Computed values

Q: What does r2SCAN+rVV10 give for Na3Mn2CrTe6 (C2/m)?
A: The ΔE$_{hull}$ is 25 meV per atom, the cohesive energy of the solid is 3.14 eV/atom, the D(E$_F$) is 0.34 per eV per atom, the bare linear specific-heat coefficient γ$_b$ is 9.7 mJ/(mol K²), the volumetric mass density is 5.23 g/cm^3 and the formation energy with SOC is -0.714 eV/atom.

Q: What does r²SCAN give for orthorhombic Sc$_5$CoGa$_2$ (Pbam)?
A: The ΔE$_{hull}$ is 58 meV per atom, the cohesive energy of the solid is 4.27 eV/atom, the D(E$_F$) is 0.44 per eV per atom, the bare linear specific-heat coefficient γ$_b$ is 8.24 mJ/(mol K²) and the volumetric mass density is 4.51 g/cm^3.

Q: What does r²SCAN give for CrRh6In5 (Cmmm)?
A: The ΔE$_{hull}$ is 0.0 meV per atom, the cohesive energy of the solid is 4.47 eV/atom, the D(E$_F$) is 0.39 per eV per atom, the bare linear specific-heat coefficient γ$_b$ is 11.0 mJ/(mol K²) and the volumetric mass density is 10.71 g/cm^3.

Q: What does r²SCAN give for Ba2AgTeO6 (Fm-3m)?
A: The ΔE$_{hull}$ is 7 meV per atom, the cohesive energy of the solid is 4.50 eV/atom, the D(E$_F$) is 0.28 per eV per atom, the bare linear specific-heat coefficient γ$_b$ is 6.7 mJ/(mol K²), the volumetric mass density is 6.91 g/cm^3 and the formation energy with SOC is -1.866 eV/atom.

Task: estimate the r²SCAN result for Ni2SeS (I-42d).
Answer: ΔE$_{hull}$ 89 meV per atom, cohesive energy of the solid 4.03 eV/atom, D(E$_F$) 0.98 per eV per atom, bare linear specific-heat coefficient γ$_b$ 9.24 mJ/(mol K²) and volumetric mass density 5.59 g/cm^3

Task: estimate the r²SCAN result for hexagonal Ca$_3$Mg$_{12}$Rh$_4$ (P6$_3$/mmc).
Answer: ΔE$_{hull}$ 8 meV per atom, cohesive energy of the solid 2.88 eV/atom, D(E$_F$) 0.47 per eV per atom, bare linear specific-heat coefficient γ$_b$ 21.3 mJ/(mol K²) and volumetric mass density 3.47 g/cm^3

Q: What does r²SCAN give for orthorhombic SrMg$_4$Au (Pmma)?
A: The ΔE$_{hull}$ is 11 meV per atom, the cohesive energy of the solid is 2.35 eV/atom, the D(E$_F$) is 0.44 per eV per atom, the bare linear specific-heat coefficient γ$_b$ is 6.30 mJ/(mol K²), the volumetric mass density is 4.14 g/cm^3 and the formation energy with SOC is -0.347 eV/atom.

Task: estimate the r²SCAN result for Y2MnNi9 (P4/mmm).
Answer: ΔE$_{hull}$ 181 meV per atom, cohesive energy of the solid 4.58 eV/atom, D(E$_F$) 0.68 per eV per atom, bare linear specific-heat coefficient γ$_b$ 19.1 mJ/(mol K²) and volumetric mass density 8.04 g/cm^3

Task: estimate the r²SCAN result for orthorhombic Hf$_2$MnCo$_6$ (Fmmm).
Answer: ΔE$_{hull}$ 54 meV per atom, cohesive energy of the solid 5.14 eV/atom, D(E$_F$) 0.63 per eV per atom, bare linear specific-heat coefficient γ$_b$ 13.41 mJ/(mol K²), volumetric mass density 10.73 g/cm^3 and formation energy with SOC -0.223 eV/atom

Q: What does r²SCAN give for orthorhombic Ag$_2$Au$_4$Sn (Cmmm)?
A: The ΔE$_{hull}$ is 112 meV per atom, the cohesive energy of the solid is 3.22 eV/atom, the D(E$_F$) is 0.37 per eV per atom, the bare linear specific-heat coefficient γ$_b$ is 6.09 mJ/(mol K²), the volumetric mass density is 13.32 g/cm^3 and the formation energy with SOC is 0.034 eV/atom.

Q: What does r2SCAN+rVV10 give for orthorhombic Mg$_5$Al$_2$Sb$_6$ (Pbam)?
A: The ΔE$_{hull}$ is 83 meV per atom, the cohesive energy of the solid is 2.87 eV/atom, the D(E$_F$) is 0.08 per eV per atom, the bare linear specific-heat coefficient γ$_b$ is 2.5 mJ/(mol K²), the volumetric mass density is 4.52 g/cm^3 and the formation energy with SOC is -0.306 eV/atom.

Q: What does r²SCAN give for Cu5Al3 (Cmmm)?
A: The ΔE$_{hull}$ is 12 meV per atom, the cohesive energy of the solid is 4.00 eV/atom, the D(E$_F$) is 0.18 per eV per atom, the bare linear specific-heat coefficient γ$_b$ is 3.36 mJ/(mol K²) and the volumetric mass density is 6.64 g/cm^3.